{"formula": "Ti2NbTaCo4Si4", "sg": "Pmm2", "xc": "PET-OMat-S (machine-learned potential)", "mean atomic volume [Å3/atom]": 13}
{"formula": "Fe5GaAl2", "sg": "I4/mmm", "xc": "r²SCAN", "mean atomic volume [Å3/atom]": 13}